Calculated properties

r2SCAN run on SrCeCuS4 (space group P21/m, No. 11) finished: energy above hull (E_hull) = 24 meV atom⁻¹, cohesive energy per atom = 4.72 eV atom⁻¹, DOS at E_F = 0.29 per eV per atom, bare Sommerfeld coefficient = 4.83 mJ/(mol K²), D_calc = 4.59 g/cc
r2SCAN run on Ca3Au2Ga (space group P4/mmm, No. 123) finished: energy above hull (E_hull) = 51 meV atom⁻¹, cohesive energy per atom = 3.35 eV atom⁻¹, DOS at E_F = 0.59 per eV per atom, bare Sommerfeld coefficient = 8.34 mJ/(mol K²), D_calc = 6.79 g/cc, ΔE_f with SOC = -0.698 eV atom⁻¹
r2SCAN run on Hf5MoFe4 (space group P4/mmm) finished: energy above hull (E_hull) = 101 meV atom⁻¹, cohesive energy per atom = 5.69 eV atom⁻¹, DOS at E_F = 0.61 per eV per atom, bare Sommerfeld coefficient = 14.5 mJ/(mol K²), D_calc = 12.52 g/cc, ΔE_f with SOC = -0.090 eV atom⁻¹
r2SCAN run on ScRh2PtB (space group P4/mmm) finished: energy above hull (E_hull) = 22 meV atom⁻¹, cohesive energy per atom = 6.21 eV atom⁻¹, DOS at E_F = 0.04 per eV per atom, bare Sommerfeld coefficient = 0.45 mJ/(mol K²), D_calc = 10.8 g/cc, ΔE_f with SOC = -0.841 eV atom⁻¹
r2SCAN run on Ta2NbW3 (space group Cmmm, No. 65) finished: energy above hull (E_hull) = 21 meV atom⁻¹, cohesive energy per atom = 7.78 eV atom⁻¹, DOS at E_F = 0.72 per eV per atom, bare Sommerfeld coefficient = 10.14 mJ/(mol K²), D_calc = 16.59 g/cc, ΔE_f with SOC = -0.072 eV atom⁻¹
r2SCAN run on HfNiSb (space group F-43m, No. 216) finished: energy above hull (E_hull) = 74 meV atom⁻¹, cohesive energy per atom = 5.09 eV atom⁻¹, DOS at E_F = 0.49 per eV per atom, bare Sommerfeld coefficient = 3.45 mJ/(mol K²), D_calc = 10.64 g/cc, ΔE_f with SOC = -0.570 eV atom⁻¹
PBEsol+DMFT run on PdCuO2 (space group R-3m, No. 166) finished: Sommerfeld coefficient γ = 20.004 mJ/(mol K²)
r2SCAN run on LaNiIn4 (space group Cmcm, No. 63) finished: constant-volume heat capacity (Cv, 50 K) = 73.2 J/(mol K), constant-volume heat capacity (Cv, 100 K) = 119.4 J/(mol K), constant-volume heat capacity (Cv, 200 K) = 141.0 J/(mol K), constant-volume heat capacity (Cv, 298 K) = 145.8 J/(mol K), constant-volume heat capacity (Cv, 600 K) = 148.8 J/(mol K), constant-volume heat capacity (Cv, 1000 K) = 149.4 J/(mol K)